Calculated properties

When CrIr₃ (space group #59) is calculated with r²SCAN, the volume of the conventional unit cell is 109.9 Å³, the number of atoms in the cell is 8 and the volume per atom is 13.74 Å³.
When Na2PdO2 (space group R-3m) is calculated with PBEsol, the unit-cell volume (hexagonal axes, 15 atoms) is 237.9 Å³ and the volume per atom is 15.86 Å³.
When AgInTe2 (space group Pmn21) is calculated with PBEsol, the conventional cell volume (Z = 2) is 265.7 Å³.
When ordered CdSe₀.₃₇₅S₀.₁₂₅Te₀.₅ (space group #156) is calculated with Stillinger-Weber (force field), the volume of the unit cell is 485.3 Å³ and the number of atoms in the cell is 16.
When LaSiO₃F (space group #190) is calculated with r²SCAN, the unit cell volume (Z = 6) is 473.0 Å³ and the volume per atom is 13.14 Å³.
We ran LDA on Sc2SnSb (space group Cmcm) and found that its cell volume V is 368.5 Å³, its number of formula units Z is 4 and its volume per atom is 23.03 Å³.
When KNa₂Au₃P₂ (space group #166) is calculated with WC, the cell volume V (hexagonal axes, Z = 3) is 554.9 Å³.
When RbBi₂AuO₄ (space group #5) is calculated with HSE06, the unit cell volume (16 atoms) is 405.1 Å³.